Computed values

According to r²SCAN+rVV10, Ag1 Bi1 Cl6 Na1 (space group C2/c) has a volume of 26.4 Å³ per atom. At the HSE level, Cd1 Cu2 S4 Si1 (space group Pc) shows a theoretical band gap of 2.55 eV. In experiments on Cd1 Cu2 S4 Si1 (orthorhombic, Pmn21), the band gap is 2.45 eV. At the HSE06+BSE level, α-quartz silicon dioxide (space group P3₂21) (ε_biax = +1% in the (0001) plane) shows a binding energy of the lowest direct exciton of 1.248 eV and a refractive index at 589 nm with excitons of 1.631. In experiments on unstrained SiO2 (quartz, P3121), the refractive index is 1.544 (at 589 nm, birefringent). In experiments on unstrained SiO2 (α-quartz, P3121), the exciton binding energy is 0.6 eV (single crystal, approximate, absorption edge minus first exciton peak). According to HSE06+D3(BJ), Nb1 S6 Sn2 (space group C2/m) has a formation energy of -0.75 eV per atom. At the AMSET without the carriers' screening of phonons (r²SCAN's bands fitted to HSE06's, with spin-orbit coupling) level, chalcopyrite magnesium silicon phosphide shows a mobility of electrons at 600 K by AMSET of 102 cm²/(V s), a peak power factor with electrons at 600 K by AMSET of 9.7 μW/(cm K²), a Seebeck coefficient with 10¹⁹ electrons per cm³ at 600 K by AMSET of -249 μV/K, a peak figure of merit with electrons at 600 K for an assumed lattice of 0.38, a mobility of electrons at 600 K by AMSET along the second-best axis of 102 cm²/(V s) and a rate at which polar phonons scatter electrons in the pure crystal at 600 K of 43.7 per ps. According to GGA-PBEsol, B2 Mn4 Ta1 Ti1 (space group Amm2) (ε_[100] = +2.4%, uniaxial) has a longest distance from B to its first shell of neighbours of 2.493 Å and a mean transverse strain of -0.580 %. According to r²SCAN+D3(BJ), beta-B2O3 (space group Cmc21) has a formation energy of -2.55 eV per atom. When B2O3 (hexagonal, P3121) is measured, the formation enthalpy is -1272 kJ/mol, or -2.637 eV/atom. According to r²SCAN, Al3 Ga2 Zn3 (space group Immm) has a field gradient Vzz (Ga) of -0.64 ×10²¹ V/m², a field gradient's asymmetry (Ga) of 0.78, a quadrupole coupling size (Ga) of 2.64 MHz and a highest NQR line (Ga) of 1.45 MHz. At the r²SCAN level, Cu1 Mg3 Rh1 (space group Cmcm) shows an interband ε2 (3 eV) of 10 and an interband ε2 (5 eV) of 3.7. According to r²SCAN, Al3 Pd12 Zn1 (space group P4/mmm) has a colour CIELAB (L*) of 85, a colour CIELAB (a*) of -3, a colour CIELAB (b*) of 3 and a colour CIELAB (C*) of 5. According to r²SCAN with HSE06 band edges, Hf5Ga3 on InGaP2(001) (remark: this method failed its lab check) has an electron barrier of 0.69 eV and a hole barrier of 1.04 eV. According to r²SCAN + SOC, n-type conduction in Ag2 S3 Si1 (space group P2₁/c) has a Seebeck coefficient at 300 K (doping 1e+18 per cm³) of -327 μV/K, a Seebeck coefficient at 300 K (doping 1e+19 per cm³) of -147 μV/K and a Seebeck coefficient at 300 K (doping 1e+20 per cm³) of -40 μV/K. At the r²SCAN level, Al2 Ca1 O16 Si6 (space group P1) shows an energy above hull of 43 meV/atom, a cohesive energy of 6.40 eV/atom and a density of 2.45 g/cm³. According to r²SCAN+rVV10 with HSE06 band edges, Sb-site O (O_Sb) in hexagonal rubidium antimonide (in the growth regime where the defect forms most readily) has a formation energy with Fermi level at valence band top (charge +1) of 0.45 eV, a formation energy with Fermi level at valence band top (charge 0) of 1.08 eV and a formation energy with Fermi level at valence band top (charge -1) of 2.08 eV. At the r²SCAN+rVV10 with HSE06 band edges level, tetragonal GeO₂(110) on cubic HfO₂(110) shows a valence offset (film less substrate) of 0.172 eV and a conduction offset (film less substrate) of -1.51 eV. According to r²SCAN+rVV10 with HSE06 band edges, Au(111) on Sr-terminated SrHfO₃(010) has an electron barrier of 3.78 eV. At the r²SCAN+rVV10 level, amorphous Ta–Ga–Ti–O (12.6 at.% Ta, 12.3 at.% Ga, 8.3 at.% Ti and 66.7 at.% O) (remark: a learned potential made the glass; this method failed its lab check; its conductivities tend to be low) shows a Allen-Feldman thermal conductivity (600 K) of 0.919 W/(m K). According to r²SCAN, O4 S1 Te1 (space group Cc) (remark: signs depend on the cell's orientation) has a Pockels coefficient (r23) of -2.74 pm/V, a Pockels coefficient (r62) of -0.91 pm/V, a Pockels coefficient (r42) of -0.80 pm/V and a Pockels coefficient (r33) of 0.45 pm/V. At the r²SCAN+rVV10 level, Cu1 O16 S2 Sb6 (space group P-1) shows a sizes of spin moments (with spin-orbit coupling, Cu) of 0.66 μB. According to r²SCAN+rVV10, Na3 Nb1 Pb2 Se6 (space group C2/m) has a formation energy of -0.98 eV per atom. At the r²SCAN level, Cu1 Ga1 La1 O5 Sr1 (space group Cc) shows an elastic constant (C46) of -4.4 GPa. At the LDA level, Be2 Ta3 (space group P4/mbm) (cell parameters taken from Ta₃B₂) shows a density of states within about 0.2 eV of the Fermi level of 0.783 states/eV per atom. According to r²SCAN + SOC, p-type carriers in tantalum tetrachloride (space group C2/m) (remark: The undoped crystal's own electrons and holes change the coefficient by 10 μV/K or more up to 10¹⁹ per cm³ at 900 K, and the second set's often at heavier doping and lower temperature too. Those values, of which some even have their sign reversed, hang on the gap, and on giving electrons and holes the same relaxation time. r2SCAN usually makes a gap too narrow. HSE06 gives these bands a gap of 2.09 eV; The holes are so heavy that they may hop rather than move in bands, which the calculation assumes) has a Seebeck coefficient at 300 K (doping 1e+18 per cm³) of 776 μV/K, a Seebeck coefficient at 300 K (doping 1e+19 per cm³) of 578 μV/K, a Seebeck coefficient at 300 K (doping 1e+20 per cm³) of 379 μV/K and a Seebeck coefficient at 300 K (doping 1e+21 per cm³) of 171 μV/K. At the r²SCAN level, Ba1 Ca2 In4 La1 (space group R-3m) shows an absorption of a small sphere in water (400 to 700 nm) of 22 μm²/μm³ and an absorption of a small sphere in water (700 to 1350 nm) of 6.4 μm²/μm³.